Calculated properties

## ZnWO₃F₂ (space group Cmcm), vanadium-on-Zn substitution, in the growth that favours it most
r2SCAN with HSE06 band edges results
formation energy with Fermi level in mid gap: -1.30 eV